DFT results

Mn3CaO6 (No. 14) / r2SCAN+U / bulk elastic modulus: 134 GPa
Bi2Pd (No. 225) / r2SCAN+rVV10 / bulk elastic modulus: 87 GPa
LaAgZn2Al (Imm2) / MACE-MPA-0 (machine-learned potential) / bulk elastic modulus: 67 GPa
Nb2ScB4 (No. 71) / PET-OMAD-S (machine-learned potential) / bulk elastic modulus: 217 GPa